Simulation summary

Within hybrid DFT (HSE06), the neutral O vacancy (site 2 of 4) in HfGe3O8 (space group P2/m, monoclinic) (48-atom cell, chemical potentials of the pure elements) is found to have a defect formation energy of 5.07 eV.
Within DFT (LDA), a neutral In-on-Ni antisite (next to 8 Ni and 4 V) in VNi6In (space group P4/mmm) (32-atom cell, from the pure elements) (remark: doubtful: it includes the strain energy of another functional's geometry) is found to have a defect formation energy of 1.17 eV.